ordered Bi2Te0.5Se2.5 (space group Cm) by r2SCAN+rVV10 (remark: doubtful: it includes the strain energy of another functional's geometry) -> formation energy referenced to the R3m phases of Bi2Te3 and Bi2Se3 -0.018 meV/atom